Simulation summary

SrAl2Po4 (space group No. 97)
functional: r2SCAN meta-GGA
unit cell volume: 510.5 Å³
number of formula units Z: 2
volume per atom: 36.47 Å³

PbHgS2 (space group P4/mmm)
functional: DFT-LDA
unit cell volume (4 atoms): 89.58 Å³
volume per atom: 22.39 Å³

ScGe2SbS5 (space group No. 8)
functional: HSE06 hybrid DFT
unit cell volume (18 atoms): 426.0 Å³

Mn5Co2Ni5 (space group No. 12)
functional: GGA-PBEsol
remark: doubtful
unit cell volume: 260.6 Å³
number of atoms in the cell: 24

Mg2VNi3Sb3 (space group No. 9)
functional: r2SCAN meta-GGA
unit cell volume: 629.3 Å³
number of atoms in the cell: 36

ZnTlAlSeTe3 (space group P1)
functional: GGA-PBEsol
unit cell volume: 210.5 Å³
number of formula units Z: 1

RbPbF3 (space group No. 62)
functional: r2SCAN meta-GGA
unit cell volume: 405.4 Å³
number of formula units Z: 4

LiAlO2 (space group Fd-3m)
functional: r2SCAN meta-GGA
unit cell volume: 505.6 Å³
number of formula units Z: 16
volume per atom: 7.900 Å³

MoRuSi (space group No. 216)
functional: rev-vdW-DF2
unit cell volume (Z = 4): 195.8 Å³

Sr2GaTaO6 (space group I4/m)
functional: GGA-PBEsol
unit cell volume (20 atoms): 243.6 Å³

Ca(ClO2)2 (space group No. 5)
functional: r2SCAN meta-GGA
unit cell volume: 240.1 Å³
number of formula units Z: 2
volume per atom: 17.15 Å³

KHgTlTe (space group No. 216)
functional: GGA-PBEsol
unit cell volume (Z = 4): 510.3 Å³